DFT results

[DFT (r2SCAN)] hexagonal ordered KAgSe0.5Te0.5 in P-6m2, hexagonal: unit-cell volume (6 atoms) = 177.3 Å³, volume per atom = 29.56 Å³
[PET-MAD-S 1.6 (machine-learned potential)] orthorhombic HfVWSi6 in Fmm2, orthorhombic: unit cell volume (Z = 4) = 499.2 Å³
[r2SCAN+rVV10] cubic NaMgSb in F-43m, cubic: cell volume = 330.5 Å³, number of atoms in the cell = 12
[r2SCAN+U] tetragonal NiPtO4 in P4_122, tetragonal: cell volume (24 atoms) = 284.2 Å³, volume per atom = 11.84 Å³
[DFT (r2SCAN)] ZrAuAl in Pnma: unit cell volume (Z = 4) = 221.6 Å³
[DFT (r2SCAN)] hexagonal Be2AlO2N in P6_3mc, hexagonal: conventional cell volume (Z = 2) = 99.96 Å³
[PET-OMat-S (machine-learned potential)] rhombohedral tantalum diboride in R-3m, rhombohedral: unit cell volume (hexagonal axes) = 177.2 Å³, number of atoms in the cell = 18
[DFT (PBEsol)] WPO5 in Pnma: cell volume = 397.0 Å³, number of formula units Z = 4
[DFT (r2SCAN)] orthorhombic RbAgZrSeS2 in Pnma, orthorhombic: unit cell volume = 614.2 Å³, number of atoms in the cell = 24
[DFT (PBEsol)] orthorhombic PdAuPb4Sb4 in C222, orthorhombic: volume of the unit cell = 527.4 Å³, number of formula units Z = 2
[r2SCAN+rVV10] tetragonal RbSn2Cl5 in I4/mcm, tetragonal: unit cell volume = 897.0 Å³, number of atoms in the cell = 32
[DFT (LDA)] rhombohedral MgB2TiO6 in R-3, rhombohedral: cell volume V (hexagonal axes) = 267.0 Å³, number of atoms in the cell = 30
[Stillinger-Weber (force field)] rhombohedral ordered Cd0.2Zn0.8Se0.6Te0.4 in R3m, rhombohedral: volume of the unit cell (hexagonal axes) = 775.0 Å³, number of atoms in the cell = 30
[PET-OMat-S (machine-learned potential)] Ti3Ga in Pmmn: cell volume (Z = 2) = 131.6 Å³
[HISS] rhombohedral SrOsF6 in R-3, rhombohedral: conventional cell volume (hexagonal axes, 24 atoms) = 318.7 Å³, volume per atom = 13.28 Å³
[SevenNet-l3i5 (machine-learned potential)] trigonal NiRhAl3 in P3m1, trigonal: cell volume (5 atoms) = 73.96 Å³, volume per atom = 14.79 Å³
[DFT (PBEsol)] Cu2NiSiO4 in P2/m: unit cell volume (Z = 1) = 79.20 Å³
[DFT (PBE)] chalcostibite copper antimony disulfide: cell volume = 341.1 Å³, number of formula units Z = 4, volume per atom = 21.32 Å³
[DFT (PBE)] tetragonal titania in P4_2/nmc, tetragonal: conventional cell volume (6 atoms) = 61.19 Å³
[DFT (LDA)] rhombohedral GeSb2Se2Te2 in R3m, rhombohedral: unit cell volume (hexagonal axes, Z = 3) = 568.8 Å³, volume per atom = 27.08 Å³
[DFT (PBE)] AgBS2 in I-42d: unit cell volume (16 atoms) = 262.0 Å³
[PET-OMat-S+D3(BJ) (machine-learned potential)] monoclinic arsenic(III) telluride: cell volume V = 551.0 Å³, number of formula units Z = 4
[PET-MAD-S 1.6 (machine-learned potential)] hexagonal HfCd2 in P6_3/mmc, hexagonal: unit cell volume = 247.7 Å³, number of formula units Z = 4
[hybrid DFT (HSE06)] GaAl4As5 in I-4: conventional cell volume = 458.8 Å³, number of formula units Z = 2
[DFT (PBEsol)] rhombohedral Ti5C4O in R-3m, rhombohedral: cell volume V (hexagonal axes, 30 atoms) = 296.1 Å³
[optB86b-vdW] tetragonal Ta2Pt3 in I4/mmm, tetragonal: volume of the unit cell (10 atoms) = 160.5 Å³
[r2SCAN+U] trigonal iron dioxide in P-31m, trigonal: unit cell volume = 103.0 Å³, number of formula units Z = 3
[DFT (r2SCAN)] rhombohedral LiFeO3 in R-3, rhombohedral: unit cell volume (hexagonal axes) = 277.3 Å³, number of formula units Z = 6
[DFT (PBE)] tetragonal UTa4Si3 in I4/mcm, tetragonal: cell volume = 534.4 Å³, number of atoms in the cell = 32
[DFT (r2SCAN)] monoclinic Lu2Zr2O7 in C2/m, monoclinic: unit-cell volume = 346.7 Å³, number of formula units Z = 2
[DFT (LDA)] rhombohedral AuAlSTe in R3m, rhombohedral: unit cell volume (hexagonal axes) = 293.7 Å³, number of formula units Z = 3
[DFT (LDA)] rock-salt yttrium antimonide: unit cell volume (8 atoms) = 221.6 Å³